Calculated properties

1. C4H10CuIN2 [C2/m]: r²SCAN+rVV10 calculated monolayer band gap 2.22 eV, calculated Eg (monolayer, with SOC) 2.21 eV
2. AlTa2Te4 [P2_1/c]: r²SCAN+rVV10 calculated monolayer band gap 0.00 eV
3. RhSbBr6 [C2]: hybrid DFT (HSE06) calculated monolayer band gap 2.33 eV
4. SrNi [P63/mmc]: r²SCAN+rVV10 calculated monolayer band gap 0.00 eV
5. GePO3F [P2_1/c]: hybrid DFT (HSE06) calculated monolayer band gap 5.77 eV
6. BiCuP2Se6 [R-3]: hybrid DFT (HSE06) calculated monolayer band gap 2.24 eV
7. MoOF [C2/m]: r²SCAN+U+rVV10 calculated monolayer band gap 2.96 eV, calculated minimum spin-conserving direct band gap of the monolayer 3.37 eV
8. As2SeS2 [R-3m]: hybrid DFT (HSE06) calculated monolayer band gap 1.43 eV
9. ZrS2Cl2 [C2/m]: hybrid DFT (HSE06) calculated monolayer band gap 2.62 eV
10. Ni3RhSe8 [P-3m1]: r²SCAN+rVV10 calculated monolayer band gap 0.00 eV
11. Cu2(OH)3Cl [P21/m]: r²SCAN+rVV10 calculated monolayer band gap 0.84 eV, calculated lowest single-layer direct bandgap 0.97 eV